Calculated properties

Na2TlInO4 in P2/m by DFT-r2SCAN => E_above_hull 6 meV/atom, energy of cohesion 3.79 eV/atom, crystallographic density Dx 6.90 g/cc, heat of formation with spin-orbit effects included -1.528 eV/atom
Cs6ZnS4 in P63mc by r²SCAN+rVV10 => E_above_hull 3 meV/atom, energy of cohesion 2.98 eV/atom, crystallographic density Dx 4.17 g/cc
BaRe2O8·H2O in P-1 by DFT-r2SCAN => E_above_hull 0.0 meV/atom, energy of cohesion 5.34 eV/atom, crystallographic density Dx 5.18 g/cc, heat of formation with spin-orbit effects included -1.949 eV/atom
Hg2SeO2F2 in P2/c by r²SCAN+rVV10 => E_above_hull 27 meV/atom, energy of cohesion 2.75 eV/atom, crystallographic density Dx 7.53 g/cc, heat of formation with spin-orbit effects included -1.074 eV/atom
Si (silicon) in Cmcm by DFT-r2SCAN => E_above_hull 130 meV/atom, energy of cohesion 4.54 eV/atom, crystallographic density Dx 2.00 g/cc [experimental value: Si (Fd-3m): cohesive energy = 450 kJ/mol, or 4.66 eV per atom (heat of vaporisation), density = 2.33 g/cm³ (bulk)]
BaAs2O6 in P-31m by DFT-r2SCAN => E_above_hull 0.0 meV/atom, energy of cohesion 4.67 eV/atom, crystallographic density Dx 5.22 g/cc
CdSe (cadmium selenide) in R3m by r²SCAN+rVV10 => E_above_hull 0.0 meV/atom, energy of cohesion 2.74 eV/atom, crystallographic density Dx 5.60 g/cc [experimental value: CdSe (P63mc): cohesive energy = 2.46 eV per atom (Born-Haber cycle); CdSe (hexagonal, P63mc): density = 5.655 g/cm³ (single crystal, 298 K)]
Ca2InAlS5 in Cmc21 by DFT-r2SCAN => E_above_hull 37 meV/atom, energy of cohesion 4.40 eV/atom, crystallographic density Dx 3.26 g/cc